Computed values

crystal & symmetry & functional & screened Coulomb repulsion μ \\
\hline
nickel indium telluride Ni6InTe2 & I4mm & a calculation of the electrons' pair interaction (RPA screening on LDA's bands) & 0.29 \\